| Crystal | Symmetry | System | Functional | Remark | Workfunction [eV] |
|---|---|---|---|---|---|
| ZrInSn | I41/amd | (114) surface | r2SCAN | - | 4.1 |
| hexagonal Mn3Al(10-11) surface | P63/mmc | - | r2SCAN | - | 3.9 |
| hexagonal PrNi5(0001) surface | P6/mmm | terminated by 3 Ni, with PrNi2 beneath | r2SCAN | - | 4.7 |
| tetragonal TiPd3(100) surface | I4/mmm | 3.9-Å-thick slab | r2SCAN | - | 4.7 |
| orthorhombic RhCu5Al6(010) surface | Cmmm | 6.3-Å-thick slab | HSE06 | doubtful | 4.6 |
| Co2NiCu | P3m1 | (11-20) surface, 7.4 Å film | r2SCAN | - | 4.4 |
| monoclinic HfTa3N6(10-2) surface | P21/m | - | r2SCAN | - | 3.6 |
| cubic Nb6InSb(111) surface | Pm-3 | - | PBEsol | - | 3.8 |
| tetragonal Nb3Au2(001) surface | I4/mmm | - | r²SCAN+rVV10 | - | 4.8 |
| hexagonal NpGa2(10-10) surface | P6/mmm | Ga-terminated, with Np beneath | r2SCAN | - | 4.7 |
| Ti3Mo2Pt | P4/mmm | (110) surface, 4.4 Å film | r2SCAN | - | 4.4 |
| monoclinic Sc2PdGe(001) surface | P21/m | - | r2SCAN | - | 2.8 |
| tetragonal ZrTa5Nb4(110) surface | P4/mmm | 9.3-Å-thick slab | r2SCAN | - | 4.6 |
| orthorhombic YScPt2Ga4(102) surface | Amm2 | terminated by half a layer of Sc, with Ga beneath | r2SCAN | - | 4.1 |
| orthorhombic MgAu2(131) surface | Cmcm | MgAu2-terminated, with MgAu2 beneath | r2SCAN | - | 4.5 |
| tetragonal BaAg2BSe4(100) surface | I-42m | 6.8-Å-thick slab | HISS | - | 5.7 |
| cubic Sc3GaC(111) surface | Pm-3m | Sc3Ga-terminated, with C beneath | r2SCAN | - | 3.8 |
| tetragonal MnSn2(100) surface | I4/mcm | terminated by 0.25 Sn (out of Sn), with Mn, Sn, Sn, Mn, Sn and Sn beneath | r2SCAN | - | 4.1 |
| WRu3 | Pmm2 | (010) surface, ending in 2 Ru over WRu | r2SCAN | - | 4.6 |
| tetragonal TiV2(103) surface | I4/mmm | - | PBEsol | - | 4.7 |
| hexagonal PrVGe3(10-11) surface | P63/mmc | terminated by half a layer of Ge, with Ge beneath | r2SCAN | - | 4.3 |
| hexagonal HfPdGa(10-10) surface | P-62c | terminated by half a layer of Ga, with Hf beneath | r2SCAN | - | 4.3 |
| monoclinic Zr2NiP(001) surface | P21/m | Zr-terminated, with P beneath | r2SCAN | - | 2.7 |
| orthorhombic TiNbRu2(111) surface | Cmmm | - | r2SCAN | - | 3.9 |